Calculated properties

Calculations on hexagonal BaLu$_2$Zr [#187] with PET-OMAD-S (machine-learned potential) yield a conventional cell volume (Z = 1) of 117.5 Å³.
With r2SCAN, we obtain for rhombohedral La$_2$Y$_3$ [#166] a unit cell volume (hexagonal axes) of 519.1 Å³ and a number of formula units Z of 3.
With r2SCAN, we obtain for cubic C$_3$Y$_4$ [#220] a unit cell volume (Z = 4) of 489.2 Å³.
Calculations on orthorhombic Br$_5$CuGeK$_2$ [#36] with r2SCAN+rVV10 yield a cell volume of 1028 Å³, a number of formula units Z of 4 and a volume per atom of 28.56 Å³.
Calculations on rutile O$_2$W [#136] with PBE yield a volume of the unit cell (6 atoms) of 67.69 Å³.
Calculations on tetragonal BHfInIr$_6$ [#123] with r2SCAN yield a cell volume V (36 atoms) of 523.4 Å³.
With PBEsol, we obtain for bcc Fe [Im-3m] a cell volume V of 21.64 Å³ and a number of atoms in the cell of 2.
Calculations on Ba2SrSeO6 [R-3] with PBEsol yield a cell volume V (hexagonal axes) of 435.7 Å³ and a number of atoms in the cell of 30.
Calculations on GaSb [R-3m] with PBEsol yield a volume of the unit cell (hexagonal axes, Z = 6) of 345.2 Å³ and a volume per atom of 28.77 Å³.
Calculations on MgS [F-43m] with PET-OMat-S (machine-learned potential) yield a unit cell volume (8 atoms) of 184.8 Å³.
Calculations on 211 MAX phase AlCTi$_2$ with PBEsol yield a unit cell volume (8 atoms) of 109.0 Å³ and a volume per atom of 13.62 Å³.
With r2SCAN, we obtain for tetragonal AsNb [#109] a unit cell volume (Z = 4) of 140.6 Å³.
With SevenNet-l3i5 (machine-learned potential), we obtain for ScB3N4 [Cm] a volume of the conventional unit cell of 272.2 Å³ and a number of formula units Z of 4.
Calculations on tetragonal La$_4$Mg [#139] with optB86b-vdW yield a unit-cell volume (10 atoms) of 331.4 Å³ and a volume per atom of 33.14 Å³.
Calculations on rhombohedral MgO$_2$Ti [#166] with r2SCAN yield a volume of the unit cell (hexagonal axes, 12 atoms) of 114.5 Å³ and a volume per atom of 9.540 Å³.
With HSE06, we obtain for monoclinic Lu$_2$O$_8$TiU [#5] a unit-cell volume (Z = 2) of 293.0 Å³.
With r2SCAN, we obtain for Au2In2Ga [P63/mmc] a unit cell volume (10 atoms) of 219.8 Å³.
Calculations on monoclinic Co$_2$H$_3$Mn$_2$O$_8$ [#6] with r2SCAN+rVV10 yield a cell volume V (15 atoms) of 114.5 Å³.
With PBEsol, we obtain for tetragonal GaHf$_4$Pd [#97] a conventional cell volume of 228.7 Å³, a number of formula units Z of 2 and a volume per atom of 19.06 Å³.
Calculations on tetragonal Pb$_3$Pt$_4$Y$_2$Zn [#115] with SevenNet-0 (machine-learned potential) yield a unit-cell volume (10 atoms) of 223.1 Å³ and a volume per atom of 22.31 Å³.
Calculations on trigonal Se [#154] with PET-OMAD-S+D3(BJ) (machine-learned potential) (remark: doubtful: it relaxed to a cell whose proportions differ from the given one's by over 8%) yield a unit cell volume of 67.21 Å³, a number of atoms in the cell of 3 and a volume per atom of 22.40 Å³.
With PBEsol, we obtain for orthorhombic K$_2$O [#62] a unit-cell volume of 237.4 Å³ and a number of atoms in the cell of 12.
Calculations on rocksalt NZr [#225] with LAK yield a unit cell volume (Z = 4) of 99.19 Å³.
With r2SCAN, we obtain for Y3Ge7 [Cmmm] a unit cell volume (Z = 2) of 413.2 Å³ and a volume per atom of 20.66 Å³.